First-principles data

cubic VRuRhAl in F-43m, #216 by r2SCAN -> plasma frequency 1.94 eV, rms Fermi velocity 1.46 ×10⁵ m/s, resistivity times mean free path 20.3 ×10⁻¹⁶ Ω m², spin polarisation of current 95 %
monoclinic Ba5InBr5 in C2/m, #12 by r2SCAN+rVV10 -> plasma frequency 0.88 eV, rms Fermi velocity 2.51 ×10⁵ m/s, resistivity times mean free path 166 ×10⁻¹⁶ Ω m², lowest plasma frequency 0.83 eV, highest plasma frequency 0.94 eV, resistivity times mean free path along best axis 158 ×10⁻¹⁶ Ω m²
cubic MgIr2Ge in Fm-3m, #225 by r2SCAN -> plasma frequency 2.95 eV, rms Fermi velocity 4.38 ×10⁵ m/s, resistivity times mean free path 27.1 ×10⁻¹⁶ Ω m²
monoclinic PdPtBi in C2/m, #12 by r2SCAN -> plasma frequency 5.29 eV, rms Fermi velocity 6.53 ×10⁵ m/s, resistivity times mean free path 12.1 ×10⁻¹⁶ Ω m², lowest plasma frequency 5.02 eV, highest plasma frequency 5.58 eV, resistivity times mean free path along best axis 11.2 ×10⁻¹⁶ Ω m²